AuGaSe2 (R-3m) by r²SCAN -> unit-cell volume (hexagonal axes) 284.4 Å³, number of formula units Z 3
Hf5N5O2 (C2/m) by r²SCAN -> cell volume V (Z = 2) 275.7 Å³